First-principles data

α-Si3N4 (P31c)
functional: PET-OMat-S+D3(BJ) (machine-learned potential)
volume of the unit cell: 293.4 Å³
number of atoms in the cell: 28
volume per atom: 10.48 Å³